A nitrogen vacancy defect in GeMgN2 (Cm) (2a site at (0.44, 0, 0.8)) was studied in r2SCAN with HSE06 band edges (remark: further charges may be stable), where its PL FWHM (300 K, hole capture, initial charge 0) equals 0.49 eV.
Within r2SCAN with HSE06 band edges, antisite nitrogen on the germanium sublattice in phenacite-type Ge3N4 is found to have a PL FWHM (300 K, hole capture, initial charge -1) of 0.56 eV.
Within r2SCAN with HSE06 band edges, the oxygen self-interstitial in CoO6ScSm2 (P21/c) (remark: further charges may be stable) is found to have a PL FWHM (300 K, hole capture, initial charge -2) of 0.62 eV.
Within r2SCAN with HSE06 band edges, a fluorine-for-oxygen substitution in hexagonal perovskite Ba5O15Ta4 (Wyckoff position 6i (0.16, 0.84, 0.39)) (remark: further charges may be stable) is found to have a PL FWHM (300 K, hole capture, initial charge 0) of 0.56 eV.
Within r2SCAN with HSE06 band edges, an oxygen vacancy defect in CuLaOSe (P4/nmm) (remark: further charges may be stable) is found to have a photoluminescence linewidth at 300 K for recombination of a conduction-band electron with the defect in charge state +2 of 0.39 eV.
A vanadium-for-beryllium substitution in zinc-blende BeS was studied in r2SCAN with HSE06 band edges, where its PL FWHM (300 K, hole capture, initial charge 0) equals 0.40 eV.
Within r2SCAN with HSE06 band edges, Li on Ca's site in CaTi2O5 (Pbam) (remark: further charges may be stable) is found to have a photoluminescence linewidth at 300 K for recombination of a conduction-band electron with the defect in charge state 0 of 0.82 eV.
An yttrium vacancy defect in O6Sc3Y (P21/m) was studied in r2SCAN with HSE06 band edges (remark: further charges may be stable), where its photoluminescence linewidth at 300 K for recombination of a conduction-band electron with the defect in charge state -2 equals 0.57 eV.
Within r2SCAN with HSE06 band edges, a fluorine-for-sulfur substitution in rhombohedral β-CCuNS (remark: further charges may be stable) is found to have a photoluminescence linewidth at 300 K for recombination of a conduction-band electron with the defect in charge state 0 of 0.43 eV.
Within r2SCAN with HSE06 band edges, the carbon self-interstitial in 24R-CSi (R3m) is found to have a photoluminescence linewidth at 300 K for recombination of a conduction-band electron with the defect in charge state +2 of 0.52 eV.
A nitrogen-for-oxygen substitution in MgNa4O6Te (C2) (Wyckoff position 4c at (0.2, 0.65, 0.71)) was studied in r2SCAN with HSE06 band edges, where its PL FWHM (300 K, hole capture, initial charge -1) equals 0.68 eV.